Ti3N (R-3c) by DFT (r2SCAN) => magnetic moment per atom 0.0 μ_B/atom
hexagonal MnNb7Se14 (P-6) by r2SCAN+rVV10 => magnetic moment per atom 0.0 μ_B/atom
tetragonal Co3Ga4Mn (P4/mmm), +3% uniaxial strain along [001] by optB86b-vdW => magnetic moment per atom 0.3 μ_B/atom
trigonal B10Hf4PbTi2Tl (P3m1) by DFT (r2SCAN) => magnetic moment per atom 0.0 μ_B/atom
Al3TiN4 (Pmn21) by r2SCANh => magnetic moment per atom 0.0 μ_B/atom
CuCr2O7·2H2O (P21/c) by r2SCAN+U+rVV10 => magnetic moment per atom 0.1 μ_B/atom
monoclinic BiCuK3MgO6 (C2) by rev-vdW-DF2 => magnetic moment per atom 0.1 μ_B/atom
monoclinic Ba6Fe4La2O15 (Cc) by r2SCAN+U => magnetic moment per atom 0.4 μ_B/atom
tetragonal LaRu2Si2Sr (P4mm) by DFT (r2SCAN) => magnetic moment per atom 0.0 μ_B/atom
NaMnO2 (P2/c), +1.5% uniaxial strain along [001], other dimensions held by DFT (PBEsol) => magnetic moment per atom 0.0 μ_B/atom
Mn6O5F7 (Amm2) by r2SCAN+U => magnetic moment per atom 0.0 μ_B/atom
FeMn3Al2 (P4/mmm) by MS-PBEl => magnetic moment per atom 1.8 μ_B/atom
rhombohedral GeMnTe3 (R-3) by r2SCAN+rVV10 => magnetic moment per atom 0.8 μ_B/atom
monoclinic FMnO4S (C2/c) by r2SCAN+U => magnetic moment per atom 0.6 μ_B/atom
tetragonal CoNi6Sb (P4/mmm) by DFT (PBEsol) => magnetic moment per atom 0.5 μ_B/atom
hexagonal Be2GeLa2Si (P-6m2) by DFT (r2SCAN) => magnetic moment per atom 0.2 μ_B/atom
monoclinic AlO5TiY (C2/c) by DFT (r2SCAN) => magnetic moment per atom 0.0 μ_B/atom
trigonal Al2Cs26P6Te7 (P-3) by DFT (r2SCAN) => magnetic moment per atom 0.0 μ_B/atom
trigonal Mn2RuTe6 (P-31m) by r2SCAN+rVV10 => magnetic moment per atom 0.0 μ_B/atom
trigonal Be2MgO11Ta6 (P-3m1) by DFT (r2SCAN) => magnetic moment per atom 0.0 μ_B/atom
ZrTe5 (Cmcm) by rev-vdW-DF2 => magnetic moment per atom 0.0 μ_B/atom
Cu2Nb4O11 (Cc) by DFT (r2SCAN) => magnetic moment per atom 0.0 μ_B/atom
orthorhombic Pd5Sb3Sr (Cmcm) by DFT (r2SCAN) => magnetic moment per atom 0.0 μ_B/atom
tetragonal Be3P2 (I-42d) by DFT (r2SCAN) => magnetic moment per atom 0.0 μ_B/atom